First-principles data

At the DFT-PBEsol level, PrAlO3 (space group R-3c) shows a unit cell volume (hexagonal axes, 30 atoms) of 314.4 Å³ and a volume per atom of 10.48 Å³.
According to DFT (r2SCAN), La5Al2Sn2 (space group Cmce) has a unit-cell volume (Z = 4) of 1187 Å³ and a volume per atom of 32.96 Å³.
At the HSE06+D3(BJ) level, Bi2Sb2S3 (space group R-3m) shows a unit cell volume (hexagonal axes) of 540.8 Å³, a number of atoms in the cell of 21 and a volume per atom of 25.75 Å³.
According to DFT (r2SCAN), Hf2MnCo (space group P4/mmm) has a volume of the unit cell of 62.24 Å³ and a number of atoms in the cell of 4.
According to PET-OMAD-S (machine-learned potential), barium hexaboride (BaB6) (space group Pm-3m) has a unit cell volume of 76.61 Å³ and a number of formula units Z of 1.
At the DFT-PBEsol level, Ti2NbVSe8 (space group Pmmm) shows a conventional cell volume of 259.2 Å³ and a number of atoms in the cell of 12.
At the DFT (r2SCAN) level, B1 lanthanum arsenide shows a cell volume V (Z = 4) of 238.5 Å³ and a volume per atom of 29.82 Å³.
At the DFT (r2SCAN) level, CaZrPt2 (space group P4/mmm) shows a conventional cell volume of 81.36 Å³ and a number of atoms in the cell of 4.
At the DFT (r2SCAN) level, TlAlH4 (space group I4/mcm) shows a volume of the conventional unit cell of 282.1 Å³ and a number of atoms in the cell of 24.
At the optB88-vdW level, Sn3S2Se4 (space group P3m1) shows a unit cell volume (9 atoms) of 235.3 Å³.
According to MACE-MPA-0 (machine-learned potential), AlTaO4 (space group Cmmm) has a volume of the unit cell of 127.4 Å³ and a number of formula units Z of 2.
According to r2SCAN+D3(BJ), NaPt2Se3 (space group R-3m) has a conventional cell volume (hexagonal axes) of 802.5 Å³ and a number of formula units Z of 6.
According to r2SCAN+SOC, HfZr3Au2 (space group P4mm) has a unit-cell volume of 125.1 Å³, a number of formula units Z of 1 and a volume per atom of 20.86 Å³.
At the DFT (r2SCAN) level, LiCaAs (space group Pnma) shows a unit cell volume (12 atoms) of 245.7 Å³.
According to PET-MAD-S 1.6 (machine-learned potential), In2PAs (space group P3m1) has a unit cell volume of 108.2 Å³ and a number of atoms in the cell of 4.
According to DFT-PBE, MgCuAsCl (space group I-4m2) has a unit cell volume (16 atoms) of 326.0 Å³ and a volume per atom of 20.37 Å³.
According to r2SCAN+rVV10, ZnAlPO (space group P1) has a volume of the conventional unit cell of 1222 Å³ and a number of atoms in the cell of 80.
According to DFT (r2SCAN), Cu2AlGaO4 (space group P-3m1) has a conventional cell volume (8 atoms) of 83.12 Å³.
At the DFT (r2SCAN) level, lutetium bismuthide (LuBi) (space group Pm-3m) shows a volume of the conventional unit cell (Z = 1) of 55.64 Å³.
At the PET-MAD-S 1.6+D3(BJ) (machine-learned potential) level, BaAt2 (space group P-3m1) shows a unit-cell volume of 169.0 Å³, a number of atoms in the cell of 3 and a volume per atom of 56.32 Å³.
At the r2SCAN+rVV10 level, Y3GaC3 (space group Pmma) shows a unit cell volume (Z = 2) of 246.1 Å³ and a volume per atom of 17.58 Å³.
At the revPBE+D3 level, CsSCN (space group Pnma) shows a unit cell volume of 443.2 Å³ and a number of formula units Z of 4.
According to rev-vdW-DF2, Bi4Te3S3 (space group R3m) has a unit-cell volume (hexagonal axes) of 908.4 Å³ and a number of formula units Z of 3.
According to hybrid DFT (HSE06), SRO (SrRuO3) (space group P21/m) has a unit cell volume of 124.1 Å³, a number of formula units Z of 2 and a volume per atom of 12.41 Å³.